| Compound | Space group | Method | Result |
|---|---|---|---|
| BaCu<sub>2</sub>GeS<sub>4</sub> | I-42m | PBEsol | unit-cell volume (16 atoms) 335.1 Å³ |
| C15 YAl<sub>2</sub> | - | PET-MAD (a learned potential that was trained on r²SCAN), at its own relaxed structure and not DFT's | unit-cell volume (Z = 8) 486.7 Å³; volume per atom 20.28 Å³ |
| ThMn2AlGe | I4mm | r2SCAN | unit-cell volume (10 atoms) 193.1 Å³; volume per atom 19.31 Å³ |
| Pb<sub>3</sub>Hg<sub>4</sub>STe<sub>6</sub> | R3m | PBEsol | unit-cell volume (hexagonal axes) 1586 Å³; number of atoms in the cell 42 |
| LiNbO3-type LiReO<sub>3</sub> | - | PBEsol | unit-cell volume (hexagonal axes, 30 atoms) 299.0 Å³ |
| CrW2O6 | P42/mnm | r2SCAN | unit-cell volume 191.2 Å³; number of formula units Z 2 |
| Ni-Pt compound Ni<sub>5</sub>Pt<sub>2</sub> | C2/m | r2SCAN | unit-cell volume 168.8 Å³; number of formula units Z 2 |
| gallium chromium telluride (GaCr<sub>4</sub>Te<sub>8</sub>) | F-43m | r2SCAN | unit-cell volume 1446 Å³; number of formula units Z 4 |
| nickel cobalt germanide (NiCo<sub>2</sub>Ge<sub>2</sub>) | P3m1 | PET-OMat-S (machine-learned potential) | unit-cell volume 64.95 Å³; number of atoms in the cell 5 |
| Cd<sub>2</sub>HgSTe<sub>2</sub> | Imm2 | LDA | unit-cell volume 364.6 Å³; number of formula units Z 2 |
| Sc<sub>4</sub>GaC<sub>2</sub>Bi | P-6m2 | r2SCAN | unit-cell volume (8 atoms) 144.1 Å³ |
| Mo-Ir compound MoIr | P4/mmm | optPBE-vdW | unit-cell volume (Z = 1) 30.31 Å³ |
| BaYCuSe3 | P21/m | PBEsol | unit-cell volume (12 atoms) 312.3 Å³ |
| Zn<sub>5</sub>HgS<sub>3</sub>Te<sub>3</sub> | P3m1 | LDA | unit-cell volume (12 atoms) 291.5 Å³ |
| molybdenum vanadium nitride (MoVN<sub>2</sub>) | P4/mmm | PBEsol | unit-cell volume (Z = 1) 36.87 Å³ |
| V5Ga | Cmmm | PBEsol | unit-cell volume 157.3 Å³; number of atoms in the cell 12 |
| Hf-Nb-Mo compound HfNb<sub>2</sub>Mo | Immm | r²SCAN+rVV10 | unit-cell volume 144.6 Å³; number of formula units Z 2 |
| LaNi3Pb2 | P6/mmm | PBE | unit-cell volume (Z = 1) 121.9 Å³ |
| B2 ScRu | Pm-3m | LDA | unit-cell volume (2 atoms) 30.95 Å³; volume per atom 15.48 Å³ |
| Zr-Ru-In compound Zr<sub>4</sub>Ru<sub>2</sub>In<sub>5</sub> | P2/m | r2SCAN | unit-cell volume (11 atoms) 233.4 Å³; volume per atom 21.22 Å³ |
| C<sub>6</sub>H<sub>10</sub>Cl<sub>4</sub>N<sub>4</sub>Pt | P-1 | r²SCAN+D3(BJ) | unit-cell volume 307.2 Å³; number of formula units Z 1 |
| LiTaTeO<sub>6</sub> | R3 | r2SCAN | unit-cell volume (hexagonal axes) 305.4 Å³; number of formula units Z 3 |
| Ra2SbI | Fm-3m | HSEsol | unit-cell volume (Z = 4) 639.0 Å³ |
| Sb<sub>2</sub>Sc<sub>2</sub>Se<sub>3</sub>Te<sub>3</sub> | Cm | PET-OMAD-S+D3(BJ) (machine-learned potential) | unit-cell volume 507.9 Å³; number of formula units Z 2 |